Calculated properties

Experimentally, unstrained AlN (P63mc) has an electronic permittivity of 4.6. Experimentally, unstrained AlN (phase not stated) has a refractive index of 2.2 (single crystal, approximate, nearly constant over 400-600 nm). r2SCAN predicts that layered hexagonal AlN (+0.75% biaxial strain in the (10-10) plane) has a lowest zone-center optical phonon frequency (negative if imaginary) of 209.8 1/cm, an ε∞ (isotropic average) of 4.322 and a polarization-averaged long-wavelength refractive index of 2.079.
MACE-MPA-0 (machine-learned potential) gives TaTi2Si6 [C222, No. 21] a lowest zone-center optical phonon frequency (negative if imaginary) of 135.5 1/cm.
PBEsol predicts that CsO [P63/mmc, No. 194] has a lowest zone-center optical phonon frequency (negative if imaginary) of 36.94 1/cm.
MACE-MPA-0 (machine-learned potential) gives HfWCN [P3m1, No. 156] a lowest zone-center optical phonon frequency (negative if imaginary) of 88.08 1/cm.
PET-OMAD-S (machine-learned potential) gives fluorite-type PtAl2 [Fm-3m, No. 225] (+4.5% biaxial strain in the (110) plane) a lowest zone-center optical phonon frequency (negative if imaginary) of 210.2 1/cm.
PBE predicts that TaMoN2 [P-6m2, No. 187] has a lowest zone-center optical phonon frequency (negative if imaginary) of 149.9 1/cm.
CHGNet 0.3.0 (machine-learned potential) predicts that 2H-Ag has a lowest zone-center optical phonon frequency (negative if imaginary) of 47.57 1/cm.
LDA predicts that TiSiC2 [P3m1, No. 156] has a lowest zone-center optical phonon frequency (negative if imaginary) of 206.1 1/cm.
PBEsol gives D022 TaAl3 [I4/mmm] (-1.2% biaxial strain in the (110) plane) a lowest zone-center optical phonon frequency (negative if imaginary) of 168.8 1/cm.
PET-OMAD-S (machine-learned potential) predicts that L12 ScGa3 [Pm-3m] (-2.25% biaxial strain in the (111) plane, other dimensions held) has a lowest zone-center optical phonon frequency (negative if imaginary) of 135.1 1/cm.
MACE-MPA-0 (machine-learned potential) gives RuAgCu2 [P4/mmm, No. 123] a lowest zone-center optical phonon frequency (negative if imaginary) of -48.92 1/cm.
PBE gives AlB2-type TaB2 (at 9 GPa) a lowest zone-center optical phonon frequency (negative if imaginary) of 417.6 1/cm.